Computed values

When Cr1 Ir5 Mo2 [Amm2] is calculated with r2SCAN, the plasma frequency is 3.66 eV, the rms Fermi velocity is 3.38 ×10⁵ m/s, the resistivity times mean free path is 14.4 ×10⁻¹⁶ Ω m², the lowest plasma frequency is 2.52 eV, the highest plasma frequency is 4.11 eV and the resistivity times mean free path along best axis is 11.4 ×10⁻¹⁶ Ω m². When Ti2V3Co [R-3m] is calculated with r2SCAN, the plasma frequency is 2.84 eV, the rms Fermi velocity is 3.07 ×10⁵ m/s, the resistivity times mean free path is 19.5 ×10⁻¹⁶ Ω m², the lowest plasma frequency is 2.64 eV, the highest plasma frequency is 3.22 eV and the resistivity times mean free path along best axis is 14.4 ×10⁻¹⁶ Ω m². We ran r2SCAN on La1 P6 Pt4 [C2/c] and found that its plasma frequency is 2.28 eV, its rms Fermi velocity is 3.29 ×10⁵ m/s, its resistivity times mean free path is 36.4 ×10⁻¹⁶ Ω m², its lowest plasma frequency is 1.77 eV, its highest plasma frequency is 2.99 eV and its resistivity times mean free path along best axis is 26.2 ×10⁻¹⁶ Ω m². When Bi1 La2 Ni4 Sb3 [P-4m2] is calculated with r2SCAN, the plasma frequency is 3.46 eV, the rms Fermi velocity is 4.78 ×10⁵ m/s, the resistivity times mean free path is 20.9 ×10⁻¹⁶ Ω m², the lowest plasma frequency is 2.87 eV, the highest plasma frequency is 3.72 eV and the resistivity times mean free path along best axis is 17.7 ×10⁻¹⁶ Ω m². We ran r2SCAN on Pd2 Si2 Sr1 [I4/mmm] and found that its plasma frequency is 5.33 eV, its rms Fermi velocity is 6.14 ×10⁵ m/s, its resistivity times mean free path is 11.2 ×10⁻¹⁶ Ω m², its lowest plasma frequency is 5.23 eV, its highest plasma frequency is 5.53 eV and its resistivity times mean free path along best axis is 10.9 ×10⁻¹⁶ Ω m². When Mg2HfPd9 [P4/mmm] is calculated with r2SCAN, the plasma frequency is 4.49 eV, the rms Fermi velocity is 3.79 ×10⁵ m/s, the resistivity times mean free path is 11.4 ×10⁻¹⁶ Ω m², the lowest plasma frequency is 3.80 eV, the highest plasma frequency is 4.79 eV and the resistivity times mean free path along best axis is 10.4 ×10⁻¹⁶ Ω m². We ran r2SCAN on Ag1 Cu1 La2 Mg4 [Amm2] and found that its plasma frequency is 3.33 eV, its rms Fermi velocity is 4.28 ×10⁵ m/s, its resistivity times mean free path is 20.0 ×10⁻¹⁶ Ω m², its lowest plasma frequency is 3.06 eV, its highest plasma frequency is 3.77 eV and its resistivity times mean free path along best axis is 16.2 ×10⁻¹⁶ Ω m². When Fe3 Rh1 Sc2 [P6_3/mmc] is calculated with r2SCAN, the plasma frequency is 2.74 eV, the rms Fermi velocity is 2.84 ×10⁵ m/s, the resistivity times mean free path is 20.5 ×10⁻¹⁶ Ω m², the lowest plasma frequency is 2.62 eV, the highest plasma frequency is 2.96 eV and the resistivity times mean free path along best axis is 15.9 ×10⁻¹⁶ Ω m². We ran r2SCAN on Ag3 Mg1 Zn8 [P3m1] and found that its plasma frequency is 5.77 eV, its rms Fermi velocity is 9.79 ×10⁵ m/s, its resistivity times mean free path is 15.6 ×10⁻¹⁶ Ω m², its lowest plasma frequency is 5.16 eV, its highest plasma frequency is 6.82 eV and its resistivity times mean free path along best axis is 11.2 ×10⁻¹⁶ Ω m². We ran r2SCAN on Hf1 Mn3 Rh4 [Im-3m] and found that its plasma frequency is 4.24 eV, its rms Fermi velocity is 4.55 ×10⁵ m/s, its resistivity times mean free path is 14.3 ×10⁻¹⁶ Ω m² and its spin polarisation of current is 7 %. When Mn1 Ni1 Pd1 Pt1 [Pmmm] is calculated with r2SCAN, the plasma frequency is 5.76 eV, the rms Fermi velocity is 5.54 ×10⁵ m/s, the resistivity times mean free path is 9.56 ×10⁻¹⁶ Ω m², the lowest plasma frequency is 5.72 eV, the highest plasma frequency is 5.79 eV and the resistivity times mean free path along best axis is 9.19 ×10⁻¹⁶ Ω m². When V2MnGa [Immm] is calculated with r2SCAN, the plasma frequency is 3.31 eV, the rms Fermi velocity is 2.51 ×10⁵ m/s, the resistivity times mean free path is 12.2 ×10⁻¹⁶ Ω m², the lowest plasma frequency is 2.39 eV, the highest plasma frequency is 4.09 eV and the resistivity times mean free path along best axis is 8.24 ×10⁻¹⁶ Ω m². When Ca2 Ir2 Sn1 [Immm] is calculated with r2SCAN, the plasma frequency is 3.85 eV, the rms Fermi velocity is 5.47 ×10⁵ m/s, the resistivity times mean free path is 19.6 ×10⁻¹⁶ Ω m², the lowest plasma frequency is 2.93 eV, the highest plasma frequency is 4.46 eV and the resistivity times mean free path along best axis is 16.4 ×10⁻¹⁶ Ω m². We ran r2SCAN on TiAu8Zn2 [C2/m] and found that its plasma frequency is 2.82 eV, its rms Fermi velocity is 3.51 ×10⁵ m/s, its resistivity times mean free path is 25.4 ×10⁻¹⁶ Ω m², its lowest plasma frequency is 2.65 eV, its highest plasma frequency is 3.02 eV and its resistivity times mean free path along best axis is 22.4 ×10⁻¹⁶ Ω m². We ran r2SCAN on Au4 Sc5 Zn1 [P4/mmm] and found that its plasma frequency is 4.82 eV, its rms Fermi velocity is 5.43 ×10⁵ m/s, its resistivity times mean free path is 11.9 ×10⁻¹⁶ Ω m², its lowest plasma frequency is 3.95 eV, its highest plasma frequency is 5.21 eV and its resistivity times mean free path along best axis is 10.2 ×10⁻¹⁶ Ω m². When Ag1 Pt3 Sr2 Zn4 [P-4m2] is calculated with r2SCAN, the plasma frequency is 4.17 eV, the rms Fermi velocity is 6.25 ×10⁵ m/s, the resistivity times mean free path is 19.1 ×10⁻¹⁶ Ω m², the lowest plasma frequency is 3.32 eV, the highest plasma frequency is 4.53 eV and the resistivity times mean free path along best axis is 16.2 ×10⁻¹⁶ Ω m².